We ran r²SCAN on orthorhombic Ba2NiSn3 (Fmmm, No. 69) and found that its electrons per atom (filled shells, Ba 5p) is 6.0, its band centre from the Fermi level (filled shells, Ba 5p) is -13.76 eV, its electrons per atom (filled shells, Ni 3d) is 9.0, its band centre from the Fermi level (filled shells, Ni 3d) is -1.27 eV, its electrons per atom (filled shells, Sn 5s) is 1.6 and its band centre from the Fermi level (filled shells, Sn 5s) is -7.21 eV.

We ran r²SCAN on MnRh4CuIn2 (P4/mmm) and found that its electrons per atom (filled shells, In 5s) is 1.1, its band centre from the Fermi level (filled shells, In 5s) is -6.32 eV, its electrons per atom (filled shells, In 5p) is 2.2 and its band centre from the Fermi level (filled shells, In 5p) is -3.48 eV.

We ran r²SCAN on Ni9Sn2Sb (P4/mmm) and found that its electrons per atom (filled shells, Sb 5s) is 1.6, its band centre from the Fermi level (filled shells, Sb 5s) is -11.06 eV, its electrons per atom (filled shells, Sb 5p) is 3.5 and its band centre from the Fermi level (filled shells, Sb 5p) is -5.53 eV.

We ran r²SCAN on monoclinic La8CoRuRh2 (P2/m, No. 10) and found that its electrons per atom (filled shells, La 5d) is 2.1, its band centre from the Fermi level (filled shells, La 5d) is -1.78 eV, its electrons per atom (filled shells, La 4f) is 0.2, its band centre from the Fermi level (filled shells, La 4f) is -1.89 eV, its electrons per atom (filled shells, Co 3d) is 8.0 and its band centre from the Fermi level (filled shells, Co 3d) is -1.67 eV.

When cubic CaAu2Sb (Fm-3m, No. 225) is calculated with r²SCAN, the electrons per atom (filled shells, Au 5d) is 9.8, the band centre from the Fermi level (filled shells, Au 5d) is -4.59 eV, the electrons per atom (filled shells, Sb 5s) is 1.9, the band centre from the Fermi level (filled shells, Sb 5s) is -9.56 eV, the electrons per atom (filled shells, Sb 5p) is 3.9 and the band centre from the Fermi level (filled shells, Sb 5p) is -3.59 eV.

We ran r²SCAN+rVV10 on triclinic C20H23N3O7 (P1, No. 1) and found that its electrons per atom (filled shells, N 2p) is 3.6 and its band centre from the valence band top (filled shells, N 2p) is -6.17 eV.

When monoclinic Ba2SnS5 (P21/c, No. 14) is calculated with r²SCAN+rVV10, the electrons per atom (filled shells, Ba 5p) is 6.0, the band centre from the valence band top (filled shells, Ba 5p) is -11.96 eV, the electrons per atom (filled shells, Sn 5s) is 1.2, the band centre from the valence band top (filled shells, Sn 5s) is -8.22 eV, the electrons per atom (filled shells, Sn 5p) is 2.0 and the electrons per atom (filled shells, S 3p) is 4.9.

We ran r²SCAN+U+rVV10 on trigonal PbInVCl6 (P312, No. 149) and found that its electrons per atom (filled shells, Pb 6s) is 2.0, its band centre from the valence band top (filled shells, Pb 6s) is -6.86 eV, its electrons per atom (filled shells, Pb 6p) is 1.2, its electrons per atom (filled shells, In 5s) is 1.9, its band centre from the valence band top (filled shells, In 5s) is -2.01 eV and its electrons per atom (filled shells, In 5p) is 0.7.

When beta-PdBi2 is calculated with r²SCAN+rVV10, the electrons per atom (filled shells, Pd 4d) is 9.3, the band centre from the Fermi level (filled shells, Pd 4d) is -3.44 eV, the electrons per atom (filled shells, Bi 6s) is 1.9, the band centre from the Fermi level (filled shells, Bi 6s) is -11.10 eV, the electrons per atom (filled shells, Bi 6p) is 3.1 and the band centre from the Fermi level (filled shells, Bi 6p) is -3.45 eV.

When monoclinic Ta6Mo2Os (C2/m, No. 12) is calculated with r²SCAN, the electrons per atom (filled shells, Ta 5d) is 3.9, the band centre from the Fermi level (filled shells, Ta 5d) is -2.19 eV, the electrons per atom (filled shells, Mo 4d) is 5.4, the band centre from the Fermi level (filled shells, Mo 4d) is -2.04 eV, the electrons per atom (filled shells, Os 5d) is 6.9 and the band centre from the Fermi level (filled shells, Os 5d) is -3.13 eV.

We ran r²SCAN+rVV10 on triclinic C11H16ClN3O6S2 (P-1, No. 2) and found that its electrons per atom (filled shells, N 2p) is 3.9, its band centre from the valence band top (filled shells, N 2p) is -5.32 eV, its electrons per atom (filled shells, S 3p) is 1.5, its band centre from the valence band top (filled shells, S 3p) is -7.69 eV, its electrons per atom (filled shells, Cl 3p) is 5.0 and its band centre from the valence band top (filled shells, Cl 3p) is -3.57 eV.

When Hf3TeCl7 (Cm) is calculated with r²SCAN+rVV10, the electrons per atom (filled shells, Hf 5d) is 2.6, the band centre from the valence band top (filled shells, Hf 5d) is -3.51 eV, the electrons per atom (filled shells, Te 5s) is 1.8, the band centre from the valence band top (filled shells, Te 5s) is -11.06 eV, the electrons per atom (filled shells, Te 5p) is 4.3 and the band centre from the valence band top (filled shells, Te 5p) is -2.43 eV.

When monoclinic NaGdCoWO6 (P21, No. 4) is calculated with r²SCAN+U, the electrons per atom (filled shells, W 5d) is 3.0, the band centre from the valence band top (filled shells, W 5d) is -4.95 eV, the electrons per atom (filled shells, O 2p) is 5.0 and the band centre from the valence band top (filled shells, O 2p) is -3.03 eV.

We ran r²SCAN on hexagonal Hf4Ti3 (P63/m, No. 176) and found that its electrons per atom (filled shells, Hf 5d) is 3.1, its band centre from the Fermi level (filled shells, Hf 5d) is -1.77 eV, its electrons per atom (filled shells, Ti 3d) is 2.8 and its band centre from the Fermi level (filled shells, Ti 3d) is -1.37 eV.

When Ti4MnAl3 (P4/mmm) is calculated with r²SCAN, the electrons per atom (filled shells, Ti 3d) is 3.0, the band centre from the Fermi level (filled shells, Ti 3d) is -1.79 eV, the electrons per atom (filled shells, Mn 3d) is 6.0, the band centre from the Fermi level (filled shells, Mn 3d) is -1.88 eV, the electrons per atom (filled shells, Al 3p) is 2.4 and the band centre from the Fermi level (filled shells, Al 3p) is -3.08 eV.

We ran r²SCAN on tetragonal AgGaAl (I4mm, No. 107) and found that its electrons per atom (filled shells, Al 3p) is 2.2 and its band centre from the Fermi level (filled shells, Al 3p) is -4.55 eV.